Formula; Space group; Theory; Conventional cell volume (16 atoms) [Å³]; Volume per atom [Å³]
GaCdSbTe; Pca2_1, No. 29; r²SCAN+rVV10; 501.0; 31.31